Calculated properties

Calculations on hexagonal Sc6RuS2 in P-62m, hexagonal with MACE-MPA-0 (machine-learned potential) (remark: without LO-TO splitting) yield a highest zone-center phonon of 252 cm-1.
With r2SCAN+U, we obtain for monoclinic BaCr(PO4)2 in C2/m, monoclinic (remark: without LO-TO splitting) a highest zone-center phonon of 1154 cm-1.